Simulation summary

## LiZr2GaAl4 in P4/mmm
DFT (PBEsol) results
phonon-limited resistivity at 300 K along the best direction: 9.04 μΩ cm
ratio of the highest to the lowest resistivity by direction: 1.03
phonon-limited resistivity at 77 K by Ziman's formula: 0.94 μΩ cm
rise of the phonon-limited resistivity with temperature at 300 K: 0.396 % per K
Drude lifetime of the electrons at 300 K: 24.1 fs
plasma energy in PBEsol: 4.69 eV

## CdZnSSe in R3m, rhombohedral
DFT (PBEsol) results
elastic Debye temperature: 241.9 K

## silicon monophosphide (SiP) in Fm3̄m, cubic
DFT (PBEsol) results
net magnetic moment: 0.00 μB per atom

## FeVMoO₇ in R3, rhombohedral
r2SCAN+U results
density: 3.00 g/cm³
energy above competing phases: 7 meV/atom